Calculated properties

| crystal | symmetry | system | method | remark | result | experimental value |
|---|---|---|---|---|---|---|
| C12H9Cl3INO | P-1, #2 | - | r2SCAN+rVV10 | - | distance to the convex hull 273 meV per atom; E_coh 4.81 eV atom⁻¹; density 1.98 g/cm^3; E_form (SOC) -0.122 eV atom⁻¹ | - |
| Pd3Pt3In2 | Pmmm, #47 | - | r2SCAN | - | reflectance at a wavelength of 450 nm 60 %; reflectance at a wavelength of 550 nm 65 %; reflectance at a wavelength of 633 nm 66 %; reflectance at a wavelength of 650 nm 67 % | - |
| zirconium diarsenide | Pnma, #62 | - | r2SCAN + SOC | The undoped crystal's own electrons and holes change the coefficient by 10 μV/K or more up to 10²⁰ per cm³ at 300 K, up to 10²¹ at 600 K and up to 10²¹ at 900 K, and the second set's often at heavier doping and lower temperature too. Those values, of which some even have their sign reversed, hang on the overlap, and on giving electrons and holes the same relaxation time. r2SCAN can close a real gap. HSE06 gives these bands no gap | 300 K thermoelectric power (TEP) without doping -14 μV K⁻¹; 600 K thermoelectric power (TEP) without doping -15 μV K⁻¹; 900 K thermoelectric power (TEP) without doping -13 μV K⁻¹ | - |
| Li2CaSiS4 | I-42m, #121 | - | HSE06 | - | calculated smallest valence-to-conduction band separation at the same k-point 3.71 eV | - |
| Zr3NbO | Pm-3m, #221 | - | r2SCAN | - | average volume per atom 18.1 Å^3/atom | - |
| Bi2SnTe4 | R-3m, #166 | temperature: 600, bands: hse06, carriers: holes, doping: 19 | AMSET without the carriers' screening of phonons (r2SCAN's bands fitted to HSE06's, with spin-orbit coupling) | - | polar optical phonon (POP) fraction of intrinsic hole scattering at 600 K 88 %; polar optical phonon scattering rate of holes in the pure crystal at 600 K 87.4 per ps; AMSET-predicted Seebeck coefficient α at nh = 10¹⁹ cm⁻³ and T = 600 K 133 μV K⁻¹ | - |
| TiW2C2 | Immm, #71 | - | PBEsol | - | longitudinal sound speed in the polycrystalline material 6.161 km s⁻¹; transverse acoustic velocity vT in polycrystalline form 3.525 km s⁻¹; Debye temperature ΘD from the average sound velocity 515.9 K | - |
| MgAl2TeO6 | C2/c | at 300 K | r2SCAN | - | percentage ratio of third-order to harmonic forces under classical thermal sampling 14; percent 4-phonon contribution to τ⁻¹ of heat-carrying phonons 4; coherence contribution to lattice thermal conductivity in percent 5 | - |
| YNbN2 | P63/mmc, #194 | - | r2SCAN | - | calculated energy gap 0.07 eV | - |
| tetragonal RbAgO(101)/monoclinic Nb2O5(100) | - | - | r2SCAN+rVV10 with HSE06 band edges | - | VBO (film − the substrate) 3.18 eV; CBO (film − the substrate) 1.96 eV | - |
| Y11Ge10 | I4/mmm | - | r2SCAN | - | average volume per atom 23.4 Å^3/atom | - |
| Ni3In2Se2 shandite | - | uniaxially strained by -1% along [1-100] | PBEsol | - | ⟨ε⊥⟩ 0.343 % | - |
| δ-bismuth triborate | - | spin polarization neglected | r2SCAN | - | density 6.27 g/cm^3; E_coh 6.07 eV atom⁻¹ | BiB3O6 (α, C2): density 5.033 g/cm³ (single crystal) |
| Sc5SbTe5 | C2/m, #12 | - | r2SCAN | - | density 5.41 g/cm^3; E_hull (compound itself excluded from the hull) 28 meV per atom; E_coh 4.44 eV atom⁻¹; density of states at the Fermi energy 0.42 per eV per atom | - |
| CaY3Ir8 | R3m, #160 | - | r2SCAN | - | absorption cross section per unit volume of a small sphere in water from 400 to 700 nm 11 μm²/μm³; absorption cross section per unit volume of a small sphere in water from 700 to 1350 nm 2.7 μm²/μm³ | - |
| La4SiO8 | Pnma, #62 | chromium substituting for lanthanum, 4c site at fractional coordinates (0.01, 0.25, 0.01), growth optimized for forming this defect | r2SCAN with HSE06 band edges | - | ΔEf(q = -3) with the Fermi energy at the VBM 17.10 eV | - |